{"compound": "VMoGaC", "space_group": "P63mc", "method": "DFT-r2SCAN", "remark": "metallic, and in good metals electrons carry most of the heat", "Pugh's ductility index (B/G)": 1.61, "vl [km s⁻¹]": 6.91, "transverse acoustic velocity [km s⁻¹]": 4.02, "mean sound velocity vm [km s⁻¹]": 4.46, "θD [K]": 573, "minimum lattice thermal conductivity [W m⁻¹ K⁻¹]": 1.5}
{"compound": "Ca4TiN4", "space_group": "P-1", "system": "at 600 K", "method": "DFT-r2SCAN", "upper cut-off frequency enclosing 50% of the integrated spectral thermal conductivity κ(ω) for 100 nm grains [cm^-1]": 85, "upper cut-off frequency enclosing 90% of the integrated spectral thermal conductivity κ(ω) for 100 nm grains [cm^-1]": 283}
{"compound": "triclinic copper niobium oxide (Cu11Nb6O26)", "space_group": "P-1", "method": "r2SCAN+U", "atomic volume [Å³ per atom]": 12}
{"compound": "orthorhombic Y5SiBi2", "space_group": "Pnma", "method": "r2SCAN+rVV10", "minimum yttrium–silicon bond distance d_min [angstrom]": 2.84, "minimum yttrium–bismuth bond distance d_min [angstrom]": 3.16}